First-principles data

According to r2SCAN, Cm2B4O9 in P-1 has a total magnetic moment of 0.00 μB per formula unit.